Simulation summary

| crystal | space group | case | method | remark | formation energy with the Fermi level at midgap [eV] |
|---|---|---|---|---|---|
| bismuth oxide (Bi₄O₇) | P1̄ | missing O atom (v_O), site 2i at 0.29 0.05 0.44, in equilibrium with the phases into which the crystal would decompose | r2SCAN with HSE06 band edges | further charges may be stable; From another starting structure this defect rearranged the whole cell, so a lower form exists, its energies are upper limits, and its levels may be wrong | 0.60 |
| magnesium titanium oxide (Mg₆TiO₈) | Fm3̄m | Ti self-interstitial (Tiᵢ), in the growth that favours it most | r2SCAN with HSE06 band edges | - | -4.21 |